Calculated properties

At the PBEsol level, the (110) surface plane of tetragonal germanium monophosphide (10.0 Å film) shows a surface energy of 0.66 J/m².
At the r2SCAN+rVV10 level, the (20-1) surface plane of Se5S (space group C2) shows a surface energy of 0.22 J/m².
According to LDA, the (100) surface plane of AlB2N2P (space group I-4m2) (4.5 Å film) (remark: doubtful: it includes the strain energy of another functional's geometry) has a surface energy of 2.06 J/m².
According to r2SCAN, the (151) surface plane of K3Sr2Ca2Bi3F20 (space group Cmmm) has a surface energy of 0.32 J/m².